## rhombohedral HfGeSi$_4$N$_8$ (R3m, rhombohedral)
r2SCAN+rVV10 results
volume of the unit cell (hexagonal axes): 395.2 Å³
number of atoms in the cell: 42

## tetragonal AuGa (I4$_1$/amd, tetragonal)
WC results
cell volume (Z = 4): 138.0 Å³
volume per atom: 17.25 Å³

## orthorhombic CaMgZn$_2$O$_4$ (Pmn2$_1$, orthorhombic)
r2SCAN meta-GGA results
conventional cell volume: 207.7 Å³
number of formula units Z: 2

## BiCd2O2(PO4) (Pna21)
r2SCAN meta-GGA results
unit-cell volume (Z = 4): 558.8 Å³

## orthorhombic MgNiAs (Pnma, orthorhombic)
r2SCAN meta-GGA results
volume of the unit cell: 179.4 Å³
number of formula units Z: 4

## Sr2Cu2Cr2TeS5 (Pm)
DFT (PBEsol) results
conventional cell volume: 236.7 Å³
number of formula units Z: 1

## tetragonal AlRuO$_4$ (I4$_1$md, tetragonal)
r2SCAN meta-GGA results
conventional cell volume: 234.7 Å³
number of formula units Z: 4

## rhombohedral Lu$_2$SnSe (R$\bar{3}$m, rhombohedral)
HSE06 hybrid DFT results
unit-cell volume (hexagonal axes): 311.6 Å³
number of formula units Z: 3

## monoclinic Hg$_2$Zn$_4$S$_2$TeSe$_3$ (Cm, monoclinic)
DFT (PBEsol) results
conventional cell volume (24 atoms): 581.2 Å³
volume per atom: 24.22 Å³

## tetragonal BaTiO3 (P4mm)
r2SCAN+D4 results
cell volume V: 64.35 Å³
number of formula units Z: 1

## orthorhombic TaZrMo$_2$P$_4$ (Amm2, orthorhombic)
r2SCAN meta-GGA results
unit cell volume: 252.1 Å³
number of atoms in the cell: 16

## rock-salt YAs (Fm$\bar{3}$m, cubic)
DFT (PBEsol) results
unit cell volume (8 atoms): 190.0 Å³